DFT results

tetragonal Ag8Pd4Sr in I4/mmm, no. 139 by DFT-r2SCAN => real permittivity ε′ at 633 nm -5.9, imaginary part of the dielectric function at 633 nm 11
rhombohedral Co3CrZr2 in R-3m, no. 166 by DFT-r2SCAN => real permittivity ε′ at 633 nm -2.1, imaginary part of the dielectric function at 633 nm 31
tetragonal NbSiY in P4/nmm, no. 129 by DFT-r2SCAN => real permittivity ε′ at 633 nm 7.5, imaginary part of the dielectric function at 633 nm 19
tetragonal B2Ru5Sc2W in P4/mbm, no. 127 by DFT-r2SCAN => real permittivity ε′ at 633 nm 19, imaginary part of the dielectric function at 633 nm 26
tetragonal Ag4EuIn8 in I4/mmm, no. 139 by DFT-r2SCAN => real permittivity ε′ at 633 nm -23, imaginary part of the dielectric function at 633 nm 25
tetragonal DyPd2Si2 in I4/mmm, no. 139 by DFT-r2SCAN => real permittivity ε′ at 633 nm -5.6, imaginary part of the dielectric function at 633 nm 12
tetragonal Ga2IrNi9 in P4/mmm, no. 123 by DFT-r2SCAN => real permittivity ε′ at 633 nm -13, imaginary part of the dielectric function at 633 nm 26
tetragonal IrNiSb in P4/nmm, no. 129 by DFT-r2SCAN => real permittivity ε′ at 633 nm 3.8, imaginary part of the dielectric function at 633 nm 22
tetragonal Ga2IrPdSr in I-4m2, no. 119 by DFT-r2SCAN => real permittivity ε′ at 633 nm -5.6, imaginary part of the dielectric function at 633 nm 22
monoclinic La2PtSn3 in Cm, no. 8 by DFT-r2SCAN => real permittivity ε′ at 633 nm 0.10, imaginary part of the dielectric function at 633 nm 24
La2Pt6ZnB in R-3m by DFT-r2SCAN => real permittivity ε′ at 633 nm 6.4, imaginary part of the dielectric function at 633 nm 23
Nd2Zn5Pb in Cmcm by DFT-r2SCAN => real permittivity ε′ at 633 nm 0.74, imaginary part of the dielectric function at 633 nm 19
tetragonal CuLaSc2 in P4/mmm, no. 123 by DFT-r2SCAN => real permittivity ε′ at 633 nm -9.7, imaginary part of the dielectric function at 633 nm 20
hexagonal Ag3Au2Sr in P6/mmm, no. 191 by DFT-r2SCAN => real permittivity ε′ at 633 nm -10, imaginary part of the dielectric function at 633 nm 12
Ti3Si2 in P4/mbm by DFT-r2SCAN => real permittivity ε′ at 633 nm 3.0, imaginary part of the dielectric function at 633 nm 19
tetragonal AsBr3CaEu2 in P4/mmm, no. 123 by r²SCAN+rVV10 => real permittivity ε′ at 633 nm 5.7, imaginary part of the dielectric function at 633 nm 2.2
GaSiTe4 in I-4 by r²SCAN+rVV10 => real permittivity ε′ at 633 nm 8.4, imaginary part of the dielectric function at 633 nm 1.6
orthorhombic CrTaV in Imma, no. 74 by DFT-r2SCAN => real permittivity ε′ at 633 nm 7.2, imaginary part of the dielectric function at 633 nm 44
tetragonal As2CoLaRh in P4/nmm, no. 129 by DFT-r2SCAN => real permittivity ε′ at 633 nm 2.3, imaginary part of the dielectric function at 633 nm 12
CaZn3Al2 in P6/mmm by DFT-r2SCAN => real permittivity ε′ at 633 nm -8.4, imaginary part of the dielectric function at 633 nm 34
orthorhombic BaGa4Pt in Pmma, no. 51 by DFT-r2SCAN => real permittivity ε′ at 633 nm -1.2, imaginary part of the dielectric function at 633 nm 22
orthorhombic Fe2Zn in Cmcm, no. 63 by DFT-r2SCAN => real permittivity ε′ at 633 nm -4.2, imaginary part of the dielectric function at 633 nm 18
hexagonal Ga3Mg6Sr2 in P-62m, no. 189 by DFT-r2SCAN => real permittivity ε′ at 633 nm -6.1, imaginary part of the dielectric function at 633 nm 14
YRu3B2 in P6/mmm by DFT-r2SCAN => real permittivity ε′ at 633 nm -4.0, imaginary part of the dielectric function at 633 nm 15
tetragonal CaIr2TaTi in I-4m2, no. 119 by DFT-r2SCAN => real permittivity ε′ at 633 nm 4.1, imaginary part of the dielectric function at 633 nm 13
monoclinic Ir2Ni2V in C2/m, no. 12 by DFT-r2SCAN => real permittivity ε′ at 633 nm -1.2, imaginary part of the dielectric function at 633 nm 43
Ag2Au3 in C2/m by DFT-r2SCAN => real permittivity ε′ at 633 nm -14, imaginary part of the dielectric function at 633 nm 2.2
tetragonal InPtZr2 in P4/mmm, no. 123 by DFT-r2SCAN => real permittivity ε′ at 633 nm 1.3, imaginary part of the dielectric function at 633 nm 15
Ba7BiSb2O2 in I4/mmm by r²SCAN+rVV10 => real permittivity ε′ at 633 nm 9.5, imaginary part of the dielectric function at 633 nm 3.3
tetragonal CuHfZn4 in P4/mmm, no. 123 by DFT-r2SCAN => real permittivity ε′ at 633 nm -6.0, imaginary part of the dielectric function at 633 nm 16
tetragonal Mg6PdSn in P4/mmm, no. 123 by DFT-r2SCAN => real permittivity ε′ at 633 nm -20, imaginary part of the dielectric function at 633 nm 22
tetragonal Ag4SrZn2 in I4/mmm, no. 139 by DFT-r2SCAN => real permittivity ε′ at 633 nm -17, imaginary part of the dielectric function at 633 nm 14